Calculated properties

YbCdGe (P-62m), electrons by r²SCAN with spin–orbit coupling (remark: The undoped crystal's own electrons and holes change the coefficient by 10 μV/K or more up to 10²⁰ per cm³ at 300 K, up to 10²¹ at 600 K and up to 10²¹ at 900 K, and the second set's often at heavier doping and lower temperature too. Those values hang on the overlap, and on giving electrons and holes the same relaxation time. r2SCAN can close a real gap) => absolute Seebeck coefficient S(T = 900 K) at doping level N = 1e+18 cm⁻³ -101 μV K⁻¹, absolute Seebeck coefficient S(T = 900 K) at doping level N = 1e+19 cm⁻³ -101 μV K⁻¹, absolute Seebeck coefficient S(T = 900 K) at doping level N = 1e+20 cm⁻³ -100 μV K⁻¹, absolute Seebeck coefficient S(T = 900 K) at doping level N = 1e+21 cm⁻³ -90 μV K⁻¹
rock-salt PbSe (Fm-3m), holes by HSE06 with spin–orbit coupling => absolute Seebeck coefficient S(T = 900 K) at doping level N = 1e+18 cm⁻³ 15 μV K⁻¹, absolute Seebeck coefficient S(T = 900 K) at doping level N = 1e+19 cm⁻³ 153 μV K⁻¹, absolute Seebeck coefficient S(T = 900 K) at doping level N = 1e+20 cm⁻³ 187 μV K⁻¹, absolute Seebeck coefficient S(T = 900 K) at doping level N = 1e+21 cm⁻³ 118 μV K⁻¹